At the r2SCAN+rVV10 level, ZrTeS (R3m) shows an imaginary part of the interband dielectric function at 0.5 eV of 0.93, an imaginary part of the interband dielectric function at 0.75 eV of 9.0, an imaginary part of the interband dielectric function at 1 eV of 8.2, an imaginary part of the interband dielectric function at 1.25 eV of 8.8, an imaginary part of the interband dielectric function at 1.5 eV of 21 and an imaginary part of the interband dielectric function at 2 eV of 9.2.

At the r²SCAN level, Mn3GeC (I4/mcm) shows a plasma frequency of 1.95 eV, a square root of the mean-square Fermi velocity of 2.50 ×10⁵ m/s, a ρ_0 × λ of 39.3 ×10⁻¹⁶ Ω m², a lowest plasma frequency ω_p of 1.74 eV, a plasma frequency along the direction where it is highest of 2.04 eV and a product of resistivity and electron mean free path along the most favourable axis of 38.7 ×10⁻¹⁶ Ω m².

According to r²SCAN, Li2ScMg15Ge9 (F222) has a formation enthalpy of -0.37 eV atom⁻¹.

According to r2SCAN+rVV10, Sr2Sc2Bi2As (I4/mmm) has a plasma frequency of 2.10 eV, a square root of the mean-square Fermi velocity of 2.61 ×10⁵ m/s, a ρ_0 × λ of 33.6 ×10⁻¹⁶ Ω m², a lowest plasma frequency ω_p of 0.96 eV, a plasma frequency along the direction where it is highest of 2.49 eV and a product of resistivity and electron mean free path along the most favourable axis of 24.5 ×10⁻¹⁶ Ω m².

According to r2SCAN+rVV10, BaAl4Se7 (Pc) has a linear pressure coefficient of E_g of -56.6 meV/GPa, a calculated change in band gap per unit volumetric strain of 1.98 eV, a calculated rate of change of the minimum vertical gap with the natural logarithm of volume of 1.98 eV and a bulk modulus B of 35.0 GPa.

According to r²SCAN, CuSbF6 (P-31c) has an optical absorption per unit volume of a small spherical particle in water between 400 and 700 nm of 12 μm²/μm³ and an optical absorption per unit volume of a small spherical particle in water between 700 and 1350 nm of 16 μm²/μm³.

According to HSE06 + SOC, RhSbAs (P21/c) has a thermopower S (undoped, best-conducting direction, 300 K) of 56 μV/K, a thermopower S (undoped, best-conducting direction, 600 K) of 93 μV/K, a thermopower S (undoped, best-conducting direction, 900 K) of 102 μV/K, an undoped Seebeck coefficient along the second-best conducting direction at 300 K of 453 μV/K, an undoped Seebeck coefficient along the second-best conducting direction at 600 K of 249 μV/K and an undoped Seebeck coefficient along the second-best conducting direction at 900 K of 182 μV/K.

According to r²SCAN, Mn5S8 (C2/m) has a number of electrons in occupied 3d states per Mn atom of 5.3, an occupied Mn 3d band center relative to the Fermi level of -3.68 eV, a number of electrons in occupied 3p states per S atom of 4.7 and an occupied S 3p band center relative to the Fermi level of -3.69 eV.

According to r²SCAN, SrLaMgRuO6 (Pc) (for T = 600 K) has a median phonon mean free path for heat conduction of 22 nm, a thermal-conductivity-weighted median phonon group velocity of 3.2 km/s and a thermal-conductivity-weighted median phonon lifetime of 5.6 ps.

At the GGA-PBEsol level, Ag2Ga2S3Te (C2) (+1.5% biaxial strain in the (010) plane) shows a lowest zone-center optical phonon frequency (negative if imaginary) of 24.04 cm^-1.

At the LDA level, Sc2S2Se (R-3m) shows a lowest zone-center optical phonon frequency (negative if imaginary) of 88.03 cm^-1.

At the rVV10 level, YInI6 (C2) (remark: doubtful) shows an orientationally averaged effective hole mass (harmonic average) of 1.062 m₀.

At the r2SCAN+rVV10 level, ScInCl6 (C2) shows a calculated direct gap E_g^dir of 3.91 eV.

According to r2SCAN+U, SrLaCrO4 (I4mm) has a root-mean-square displacement of strontium along the c axis at 298 K of 0.060 Å, an rms displacement of Sr perpendicular to c at 298 K of 0.078 Å, a root-mean-square displacement of lanthanum along the c axis at 298 K of 0.057 Å, an rms displacement of La perpendicular to c at 298 K of 0.074 Å, a root-mean-square displacement of chromium along the c axis at 298 K of 0.061 Å and an rms displacement of Cr perpendicular to c at 298 K of 0.049 Å.

At the HSE level, a neutral Ru vacancy in Nb2Ru (I4/mmm) (supercell size: 27 atoms, chemical potential limit: Ru-rich) (remark: doubtful: it includes the strain energy of another functional's geometry) shows a defect formation energy of 2.82 eV.

At the HSE level, FeBr2 (C2/m) shows a calculated direct gap E_g^dir of 3.25 eV.

At the HSE level, CaAlSiN3 (P21) shows a formation enthalpy of -1.39 eV atom⁻¹.

At the r²SCAN level, Sc3ZnN(110) (Pm-3m) (outermost layer half a plane of Sc, subsurface ScZnN) shows a surface energy σ of 1.72 J/m².

According to r2SCAN+rVV10 with HSE06 band edges, Lu2O3(110) covered by Sr3P2O8(01-12) has a band offset VBM(film) − VBM(substrate) of -1.02 eV and a band offset CBM(film) − CBM(substrate) of 0.80 eV.

At the SevenNet-0 (machine-learned potential) level, Ti2VSi6 (C222) shows a bulk modulus B_0 of 160 GPa.

According to r²SCAN, Rh2MoGa (P4/mmm) has an average partial charge on rhodium by Bader partitioning of -0.68 e, an average partial charge on molybdenum by Bader partitioning of 0.77 e and an average partial charge on gallium by Bader partitioning of 0.58 e.

At the r2SCAN+rVV10 level, P2/c MgWO4(010) on F-43m GaN(110) shows an interfacial work of separation of 0.79 J/m², a shortest distance across the interface of 2.05 Å and an interfacial dipole of -0.72 eV.

According to r²SCAN, Ca3Sm2UP6 (C2/m) has a shortest U–P bond length of 2.68 Å, a shortest Sm–P bond length of 2.88 Å and a shortest Ca–P bond length of 2.90 Å.

At the HSE level, BaRu2C2 (I4/mmm) (cell parameters taken from BaFe2C2) shows a lowest zone-center optical phonon frequency (negative if imaginary) of 99.29 cm^-1.

According to r²SCAN, NbFe4Pd (F-43m) has a D(E_F) of 0.41 per eV per atom.

At the r²SCAN level, GdYb3V4O16 (C222) shows a number of electrons in occupied 5d states per Gd atom of 1.1, a normalized first moment of the occupied Gd 5d projected density of states about the VBM of -2.81 eV, a number of electrons in occupied 4f states per Gd atom of 7.1, a normalized first moment of the occupied Gd 4f projected density of states about the VBM of -1.98 eV, a number of electrons in occupied 5d states per Yb atom of 1.1 and a normalized first moment of the occupied Yb 5d projected density of states about the VBM of -2.91 eV.

According to r2SCAN + SOC, KVBr2F4 (C2/m) has a magnitude of the valence-band spin splitting of 0.00 meV, a valence-band linear Rashba/Dresselhaus spin-splitting coefficient of 0.00 eV Å, a spin splitting of the conduction band of 0.00 meV and a conduction-band spin-splitting constant α of 0.00 eV Å.

At the r²SCAN level, CrIr5 (Cmmm) shows an average volume per atom of 13.9 Å3/atom.

At the r2SCAN with HSE06 band edges level, Be on the Ge site in BeZnGe2As4 (I-4) (2b site (0, 0, 0.5)) (remark: further charges may be stable) shows a (0/1-) acceptor level above the valence band of 0.03 eV, a (0/1-) acceptor level below the conduction band of 1.28 eV, a (1-/2-) double acceptor level above the valence band of 0.10 eV and a (1-/2-) double acceptor level below the conduction band of 1.20 eV.

At the r2SCAN+rVV10 level, SbSe2 (C2/m) (for T = 300 K) shows a median group velocity of heat-carrying phonons along the direction of highest thermal conductivity of 1.5 km/s and a median lifetime of the phonons responsible for heat conduction along the easiest heat-flow direction of 6.8 ps.

According to LDA, Sn3Si7 (I-4m2) (at 1.5 GPa) has an electronic density of states near the Fermi level (within about 0.2 eV) of 0.148 states/eV per atom.

According to r²SCAN, Ti3AuH3 (Pm-3n) has an imaginary part of the interband dielectric function at 3 eV of 9.6 and an imaginary part of the interband dielectric function at 5 eV of 8.2.